First-principles data

Q: What does r²SCAN give for ordered In0.5Al0.5P [P-4m2]?
A: The mean linear expansion coefficient α at 1000 K is 5.4 ppm/°C and the mean linear expansion coefficient α at 1300 K is 5.4 ppm/°C.

Q: What does r2SCAN+U give for Y2Mo2O7 [I41/a]?
A: The mean linear expansion coefficient α at 100 K is 5.5 ppm/°C, the mean linear expansion coefficient α at 200 K is 8.3 ppm/°C, the mean linear expansion coefficient α at 300 K is 9.6 ppm/°C, the mean linear expansion coefficient α at 400 K is 10.3 ppm/°C, the mean linear expansion coefficient α at 500 K is 10.6 ppm/°C and the mean linear expansion coefficient α at 700 K is 11.0 ppm/°C.